HSE06 hybrid DFT predicts that Mo3C (Pnma) has an E_f of 0.0 eV atom⁻¹.
rVV10 predicts that ε-FeSi has a local spin moment on Fe of 0.00 μ_B.